DFT results

We ran r²SCAN+rVV10 on CsHg2Br [P21/m, no. 11] and found that its effective electron mass at 2° to the a direction is 0.21 m_0, its me*[010] is 0.31 m_0 and its electron effective mass at 2° from the normal to the ab plane is 2.8 m_0.
When UB12H12 [P31c, no. 159] is calculated with DFT (r2SCAN), the effective mass of electrons in the (001) plane is 3.1 m_0.
When Rb3PtH5 [P4/mbm, no. 127] is calculated with DFT (r2SCAN), the effective mass of electrons in the (001) plane is 1.4 m_0 and the me* along c is 0.86 m_0.
When Sn2IF3 [Cmcm, no. 63] is calculated with DFT (r2SCAN), the a-axis electron effective mass is 0.42 m_0, the me* along c is 0.45 m_0 and the me*[010] is 2.1 m_0.
We ran r²SCAN+U on CaCoO3 [P21/m, no. 11] and found that its me*[010] is 2.0 m_0, its effective electron mass at 15° to the a direction is 18 m_0 and its electron effective mass at 15° from the normal to the ab plane is 40 m_0.
We ran DFT (r2SCAN) on KSm(SO4)2·H2O [P21/c, no. 14] and found that its effective electron mass at 8° to the a direction is 0.60 m_0, its me*[010] is 0.62 m_0 and its electron effective mass at 8° from the normal to the ab plane is 0.68 m_0.
We ran DFT (r2SCAN) on Fr4TcO5 [I4, no. 79] and found that its effective mass of electrons in the (001) plane is 2.9 m_0 and its me* along c is 6.5 m_0.
When PdRe2O8 [P-3] is calculated with r²SCAN+rVV10, the effective mass of electrons in the (001) plane is 7.3 m_0 and the me* along c is 19 m_0.